DFT results

When Au1 Cu1 Mg2 Sc2 Zn2 (P4̄m2, #115) is calculated with r2SCAN meta-GGA, the shortest Mg–Cu bond length is 2.80 Å, the shortest Mg–Zn bond length is 2.80 Å, the shortest Sc–Cu bond length is 2.80 Å, the shortest Sc–Zn bond length is 2.80 Å and the shortest Mg–Au bond length is 2.84 Å.

We ran r2SCAN meta-GGA on Hf₃Al₄C₆ (hafnium aluminum carbide) (R3̄m, #166) and found that its shortest Al–C bond length is 1.93 Å and its shortest Hf–C bond length is 2.33 Å.

We ran r2SCAN meta-GGA on Rh₂SnSb (rhodium tin antimonide) (P2₁/m, #11) and found that its shortest Rh–Sb bond length is 2.59 Å and its shortest Rh–Sn bond length is 2.64 Å.

When Na2GdF6 (P321) is calculated with r2SCAN meta-GGA, the shortest Gd–F bond length is 2.29 Å and the shortest Na–F bond length is 2.30 Å.

When Ba₂CaMnO₆ (barium calcium manganese oxide) (C2/c, #15) is calculated with r2SCAN+U, the shortest Mn–O bond length is 1.86 Å, the shortest Ca–O bond length is 2.25 Å and the shortest Ba–O bond length is 2.86 Å.

We ran r2SCAN+U on BaNiF₆ (barium nickel fluoride) (R3̄m, #166) and found that its shortest Ni–F bond length is 1.78 Å and its shortest Ba–F bond length is 2.80 Å.

We ran r2SCAN meta-GGA on Cs1 O7 P2 Yb1 (P2₁/c, #14) and found that its shortest P–O bond length is 1.50 Å, its shortest Yb–O bond length is 2.18 Å and its shortest Cs–O bond length is 3.08 Å.

When Ca₃GaN₃ (calcium gallium nitride) (P6₃/m, #176) is calculated with r2SCAN meta-GGA, the shortest Ga–N bond length is 1.89 Å and the shortest Ca–N bond length is 2.40 Å.

We ran r2SCAN meta-GGA on CePtSi2 (Cmcm) and found that its shortest Pt–Si bond length is 2.41 Å and its shortest Ce–Si bond length is 3.18 Å.

When O8 P2 Sn1 Ti1 (P2₁/m, #11) is calculated with r2SCAN+rVV10, the shortest P–O bond length is 1.48 Å, the shortest Ti–O bond length is 1.86 Å and the shortest Sn–O bond length is 2.12 Å.

When CrTaO₄ (chromium tantalum oxide) (I4₁md, #109) is calculated with r2SCAN+U, the shortest Ta–O bond length is 1.92 Å and the shortest Cr–O bond length is 1.98 Å.

We ran r2SCAN meta-GGA on La₃Ir₃Si (lanthanum iridium silicide) (C2/m, #12) and found that its shortest Ir–Si bond length is 2.34 Å, its shortest Ir–Ir distance is 2.88 Å and its shortest La–Ir bond length is 2.92 Å.

When Cl3 I1 K4 (Cmmm, #65) is calculated with r2SCAN+rVV10, the shortest K–Cl bond length is 3.09 Å and the shortest K–I bond length is 3.35 Å.

When intermetallic Ca₂Pd₂Bi (Immm, #71) is calculated with r2SCAN meta-GGA, the shortest Pd–Pd distance is 2.67 Å, the shortest Pd–Bi bond length is 2.82 Å and the shortest Ca–Pd bond length is 3.04 Å.

When C₁₀H₁₀CoN₁₂O₂ (P2₁/c, #14) is calculated with r2SCAN+rVV10, the shortest O–H bond length is 0.98 Å, the shortest C–H bond length is 1.08 Å, the shortest N–N distance is 1.31 Å, the shortest C–N bond length is 1.33 Å and the shortest Co–O bond length is 2.07 Å.

We ran r2SCAN meta-GGA on intermetallic Mn₂RhPd₉ (P4/mmm, #123) and found that its shortest Mn–Pd bond length is 2.74 Å, its shortest Pd–Pd distance is 2.75 Å and its shortest Rh–Pd bond length is 2.75 Å.